Simulation summary

Crystal  Space group  System  Theory  Remark  Energy of formation [eV]
Li$_{2}$TaNbO$_{6}$  R3  neutral vacant oxygen site (VO), site 9b at 0.05 0.7 0.28, O-rich  r²SCAN  -  6.59
rocksalt NbC  Fm$\bar{3}$m  neutral vacant carbon site (VC), C-rich  r²SCAN  -  0.23
Al$_{8}$P$_{6}$AsSb  Amm2  neutral arsenic antisite on the phosphorus site (AsP) (site 3 of 3), 32-atom cell, from the pure elements  HSE06  doubtful: it includes the strain energy of another functional's geometry  0.14
Cu3Mo2O9  P-1  neutral Mo vacancy, site 2i at 0.44 0.33 0.29, Mo-rich  r²SCAN  -  10.70
Y$_{3}$Co$_{7}$Ni$_{2}$  C2/m  neutral vacant nickel site (VNi), 36-atom cell, from the pure elements  PBEsol  doubtful: it relaxed to a cell whose proportions differ from the given one's by over 8%  1.44
Sc4PS4  I4/m  neutral P vacancy, 36-atom cell, from the pure elements  PET-OMAD-S (machine-learned potential)  -  2.39
MgCdSSe  Pm  neutral vacant selenium site (VSe) (next to 3 Cd and 1 Mg), 32-atom cell, from the pure elements  LDA  doubtful: it includes the strain energy of another functional's geometry  3.17
Fe$_{4}$AlSi$_{3}$  P4/mmm  neutral vacant iron site (VFe), 32-atom cell, from the pure elements  MACE-MPA-0 (machine-learned potential)  -  1.17
Hf$_{2}$Sn$_{2}$S$_{5}$Se$_{3}$  P3m1  neutral vacant sulfur site (VS) (site 5 of 5), 48-atom cell, from the pure elements  TM  doubtful: it includes the strain energy of another functional's geometry  4.38
Y$_{3}$Si  Pnma  neutral vacant yttrium site (VY) (3-fold site), 32-atom cell, Y-rich  HSE06  doubtful: it includes the strain energy of another functional's geometry  2.26
orthorhombic LaGaO3  Pnma  neutral Ga vacancy, Ga-rich  r²SCAN  -  9.08
TiNb$_{2}$Zn$_{6}$  P6/mmm  neutral hydrogen in an interstitial position (H$_{\mathrm{i}}$), 27-atom cell, from the pure elements  OFR2  doubtful: it includes the strain energy of another functional's geometry  0.02